Calculated properties

AlGa2BSb4 [P3m1], +2% biaxial strain in the (0001) plane, other dimensions held
functional: rev-vdW-DF2
average DOS within approximately ±0.2 eV of the Fermi level: 0.058 states/eV per atom
total energy per atom referenced to zero strain: 8.470 meV atom⁻¹
average in-plane stress (tensile positive): 2.330 GPa